NiPd14In (Amm2) by DFT (r2SCAN) -> energy above the convex hull 44 meV per atom, E_coh per atom 4.12 eV per atom, density of states at the Fermi energy 1.12 per eV per atom, bare Sommerfeld coefficient 42.2 mJ/(mol K²), calculated density 11.5 g/cm3